Simulation summary

With PBEsol, we obtain for BeCd4S2Se3 (R3m) a volume of 24.5 Å³/atom.
Calculations on ordered In1.75Ga0.25O3 (C2/c) with r2SCAN yield a static permittivity of 10.9.